{"formula": "thortveitite-type scandium digermanate", "case": "As atom occupying a Ge lattice site, 1 in 8", "xc": "HSE06", "remark": "doubtful: two programs disagree under PBEsol", "substitution energy E_sub [eV]": 3.25}
{"formula": "RuCu4Al10", "sg": "I4/mmm, no. 139", "case": "Sn atom occupying an Al lattice site (site 1 of 3), 1 in 20", "xc": "r²SCAN", "substitution energy E_sub [eV]": 0.58}
{"formula": "Cu2HgSnS4", "sg": "I-42m, no. 121", "case": "Al atom occupying a Sn lattice site, 1 in 4", "xc": "PET-MAD-S 1.6 (machine-learned potential)", "substitution energy E_sub [eV]": -1.99}
{"formula": "Ga6AlP3As4", "sg": "Cm, no. 8", "case": "Pb atom occupying a Ga lattice site (site 3 of 6), 1 in 18", "xc": "SCAN+rVV10", "remark": "doubtful: it includes the strain energy of another functional's geometry", "substitution energy E_sub [eV]": 2.08}
{"formula": "Ta3AlC2 MAX phase", "case": "Si atom occupying a C lattice site, 1 in 16", "xc": "HSE06", "substitution energy E_sub [eV]": 4.35}
{"formula": "La2Rh4GaSn3", "sg": "C222", "case": "Bi substituting for Sn (4-fold site), 1 in 9", "xc": "HSE06", "remark": "doubtful: it includes the strain energy of another functional's geometry", "substitution energy E_sub [eV]": 0.41}
{"formula": "In6P2As3Sb", "sg": "P-4m2, no. 115", "case": "Te atom occupying a Sb lattice site, 1 in 4", "xc": "r²SCAN", "substitution energy E_sub [eV]": 0.10}
{"formula": "TiTa2Nb5C4", "sg": "P3m1", "case": "Mn substituting for Ti, 1 in 4", "xc": "PET-OMat-S (machine-learned potential)", "substitution energy E_sub [eV]": 1.26}
{"formula": "Au7Cu2", "sg": "P-62m, no. 189", "case": "Hg atom occupying an Au lattice site (12-fold site), 1 in 21", "xc": "r²SCAN", "substitution energy E_sub [eV]": 0.16}
{"formula": "M-yttrium orthoniobate", "case": "Se atom occupying a Nb lattice site, 1 in 4", "xc": "TPSS", "remark": "doubtful: it includes the strain energy of another functional's geometry", "substitution energy E_sub [eV]": 7.70}
{"formula": "Sr2Au4Al3Ge", "sg": "P-4m2", "case": "Ga substituting for Ge, 1 in 4", "xc": "HSE06", "substitution energy E_sub [eV]": -0.41}
{"formula": "YRh4Si2", "sg": "P4_2/mnm, no. 136", "case": "Sb atom occupying a Si lattice site, 1 in 8", "xc": "r2SCAN+SOC", "remark": "doubtful: it includes the strain energy of another functional's geometry", "substitution energy E_sub [eV]": 1.30}
{"formula": "tetragonal strontium titanium trioxide", "sg": "I4/mcm, no. 140", "case": "Te atom occupying a Ti lattice site, 1 in 8", "xc": "r2SCAN+D3(BJ)-ATM", "substitution energy E_sub [eV]": 8.96}
{"formula": "α′-Ag3In", "sg": "Pm-3m", "case": "Ta substituting for Ag, 1 in 24", "xc": "MACE-MPA-0 (machine-learned potential)", "substitution energy E_sub [eV]": 1.73}
{"formula": "cesium fluoborate", "sg": "Pnma, no. 62", "case": "K atom occupying a Cs lattice site, 1 in 4", "xc": "HSE06", "remark": "doubtful: it includes the strain energy of another functional's geometry", "substitution energy E_sub [eV]": 0.24}
{"formula": "Ba2LaNbO6", "sg": "C2/m, no. 12", "case": "S atom occupying an O lattice site (5-fold site), 1 in 24", "xc": "r²SCAN", "substitution energy E_sub [eV]": 2.94}
{"formula": "gamma titanium monoaluminide", "case": "Na atom occupying a Ti lattice site, 1 in 16", "xc": "PET-OMat-S (machine-learned potential)", "substitution energy E_sub [eV]": 2.14}
{"formula": "fcc cobalt metal", "case": "substitutional Sc, 1 in 27", "xc": "GAM", "substitution energy E_sub [eV]": 0.57}
{"formula": "cubic TiS2", "sg": "Fd-3m", "case": "Ir substituting for Ti, 1 in 16", "xc": "rVV10", "remark": "doubtful: it includes the strain energy of another functional's geometry", "substitution energy E_sub [eV]": 3.19}
{"formula": "La2Pd3CuAl4", "sg": "P-4m2, no. 115", "case": "Li atom occupying a Cu lattice site, 1 in 4", "xc": "BEEF-vdW", "remark": "doubtful: it includes the strain energy of another functional's geometry", "substitution energy E_sub [eV]": 0.33}
{"formula": "kesterite Cu2ZnGeTe4", "case": "Nb atom occupying a Ge lattice site, 1 in 4", "xc": "PET-OMat-S (machine-learned potential)", "substitution energy E_sub [eV]": 0.38}
{"formula": "Sr2Rh4NiSb3", "sg": "C222, no. 21", "case": "Ag atom occupying a Rh lattice site (site 2 of 3), 1 in 12", "xc": "HSE06", "substitution energy E_sub [eV]": 1.41}
{"formula": "AcAuAsH", "sg": "P3m1, no. 156", "case": "Pb atom occupying an Au lattice site, 1 in 8", "xc": "MS0", "remark": "doubtful: it includes the strain energy of another functional's geometry", "substitution energy E_sub [eV]": 2.71}
{"formula": "Ti5As2S", "sg": "Pbam", "case": "O substituting for S, 1 in 4", "xc": "BEEF-vdW", "remark": "doubtful: it includes the strain energy of another functional's geometry", "substitution energy E_sub [eV]": -1.83}